[PBE+D3(BJ)] Mo3ReS8 (space group P-6m2): volume of the unit cell = 205.4 Å³, number of formula units Z = 1, volume per atom = 17.11 Å³